Task: estimate the GFN1-xTB (tight binding) result for Bi3Se4 [R-3m].
Answer: unit-cell volume (hexagonal axes) 542.3 Å³ and number of atoms in the cell 21

Task: estimate the r2SCAN result for Mg4Ag3 [R-3].
Answer: unit cell volume (hexagonal axes) 776.2 Å³, number of atoms in the cell 42 and volume per atom 18.48 Å³

Task: estimate the r2SCAN result for Ba4SnSb [I41/amd].
Answer: unit cell volume 1158 Å³ and number of formula units Z 4

Task: estimate the MACE-MPA-0 (machine-learned potential) result for Sc2ZrCo3 [P4/mmm].
Answer: cell volume (6 atoms) 93.96 Å³